DFT results

PdAl₂ (#62) was studied in r2SCAN, where its occupation n_4d per Pd atom equals 9.3, its mean energy of the filled palladium 4d states measured from the Fermi level equals -5.03 eV, its occupation n_3p per Al atom equals 2.2 and its mean energy of the filled aluminum 3p states measured from the Fermi level equals -4.85 eV.
Within r²SCAN with HSE06 band edges, a lithium substitutional on magnesium in CaMgP₂O₇ (calcium magnesium diphosphate) (#2) (remark: further charges may be stable) is found to have a spectral width of the emission at room temperature (e⁻ capture, initial q = 0) of 0.88 eV.
RaSrS2 (R-3m) was studied in HSE06, where its calculated electronic band gap equals 3.3 eV.
Within r2SCAN, Mg₆AgGa₂ (#12) is found to have a bare plasma frequency ωpl of 6.37 eV, a root-mean-square Fermi velocity of 10.1 ×10⁵ m/s, a product of resistivity and mean free path of 13.0 ×10⁻¹⁶ Ω m², a minimum unscreened plasma frequency of 6.33 eV, a largest intraband plasma frequency of 6.45 eV and a product of bulk resistivity and mean free path (ρ0λ) along the optimal axis of 12.9 ×10⁻¹⁶ Ω m².